Simulation summary

r2SCAN meta-GGA gives BaV2O6 (C222) a conventional cell volume of 851.6 Å³ and a number of formula units Z of 6. HSE06 hybrid DFT predicts that NiPtCu8 (P4/m) has a unit cell volume of 121.6 Å³ and a number of atoms in the cell of 10. AM05 gives Nb2Ru3Sn2 (R3m) a unit-cell volume (hexagonal axes, Z = 3) of 361.2 Å³. r2SCAN meta-GGA predicts that zinc phosphide (Zn3P2) (Pn-3m) has a unit cell volume of 180.1 Å³ and a number of atoms in the cell of 10. DFT (PBEsol) predicts that In4ScYAs5N (P3m1) has a unit cell volume of 318.2 Å³, a number of formula units Z of 1 and a volume per atom of 26.52 Å³. HSE06 hybrid DFT predicts that Pd4BiP (Cm) has a unit cell volume of 405.9 Å³, a number of formula units Z of 4 and a volume per atom of 16.91 Å³. DFT (PBEsol) gives Na4PbO3 (Cc) a unit-cell volume of 551.4 Å³, a number of atoms in the cell of 32 and a volume per atom of 17.23 Å³. DFT (PBE) predicts that Pb5S4Se (I4/mmm) has a conventional cell volume (20 atoms) of 553.8 Å³. r2SCAN meta-GGA gives Ru3CuAl2 (P-3m1) a unit cell volume of 78.32 Å³, a number of atoms in the cell of 6 and a volume per atom of 13.05 Å³. r2SCAN+rVV10 predicts that Cs2TaCl6 (Fm-3m) has a unit cell volume of 1067 Å³ and a number of formula units Z of 4. r2SCAN-L predicts that AgCd2AlS4 (I-42m) has a unit cell volume of 374.2 Å³ and a number of atoms in the cell of 16. DFT-LDA predicts that zinc telluride (ZnTe) (F-43m) has a unit cell volume of 218.7 Å³ and a number of formula units Z of 4. r2SCAN+U predicts that Mg2NiO3 (Immm) has a unit cell volume (Z = 2) of 110.9 Å³. DFT (PBEsol) gives CsRb2BiF6 (R3) a unit cell volume (hexagonal axes) of 701.5 Å³ and a number of atoms in the cell of 30. SevenNet-0 (machine-learned potential) gives Ti5Pd3 (P4/mmm) (remark: doubtful: it relaxed to a cell whose proportions differ from the given one's by over 8%) a unit-cell volume (8 atoms) of 129.2 Å³. PET-OMat-S (machine-learned potential) gives Cs2SnBrCl3I2 (Cm) a cell volume V (36 atoms) of 1480 Å³. r2SCAN+rVV10 predicts that LiSr3BeAs3 (P2_1/m) has a unit cell volume (Z = 2) of 399.2 Å³. optB88-vdW gives BaSiF6 (Fm-3m) a unit cell volume of 637.8 Å³ and a number of formula units Z of 4. DFT-LDA predicts that PdLiIn2 (Fm-3m) has a volume of the conventional unit cell of 267.5 Å³ and a number of formula units Z of 4. HSE06 hybrid DFT gives Al4Pb (I4/m) a unit cell volume (Z = 2) of 199.7 Å³ and a volume per atom of 19.97 Å³. DFT-LDA gives KLiTe (P4/nmm) a unit-cell volume of 164.4 Å³, a number of formula units Z of 2 and a volume per atom of 27.40 Å³. DFT (PBE) predicts that CdIn2Se2Te2 (C2) has a unit cell volume of 475.3 Å³ and a number of atoms in the cell of 14. HSEsol predicts that KAuCl3 (C2/m) has a unit-cell volume of 565.6 Å³ and a number of atoms in the cell of 20. BEEF-vdW gives AuAgF6 (R-3) (remark: doubtful: it relaxed to a cell whose proportions differ from the given one's by over 8%) a unit cell volume (hexagonal axes, Z = 3) of 389.8 Å³. MACE-MPA-0 (machine-learned potential) predicts that Ba2CaNbSe6 (C2/m) (remark: doubtful: it relaxed to a cell whose proportions differ from the given one's by over 8%) has a unit cell volume of 607.2 Å³ and a number of atoms in the cell of 20. DFT (PBEsol) predicts that laurite (ruthenium disulfide) has a volume of the conventional unit cell (Z = 4) of 173.8 Å³. DFT (PBEsol) gives Ce2MnIr2 (C2/m) a conventional cell volume of 196.1 Å³ and a number of formula units Z of 2. DFT (PBE) predicts that Sc3Co (Cmcm) has a unit cell volume of 324.8 Å³ and a number of formula units Z of 4. optB86b-vdW predicts that KI (Fm-3m) has a cell volume V of 345.1 Å³, a number of atoms in the cell of 8 and a volume per atom of 43.14 Å³. r2SCAN meta-GGA predicts that Hf3ZrS8 (Pmmm) has a cell volume of 239.5 Å³, a number of formula units Z of 1 and a volume per atom of 19.96 Å³. DFT-LDA predicts that Bi5SbAs6 (Cm) has a unit cell volume (24 atoms) of 636.9 Å³. r2SCAN+rVV10 gives bromine nitrate (NO3Br) (P2_1) a unit-cell volume of 166.0 Å³ and a number of formula units Z of 2.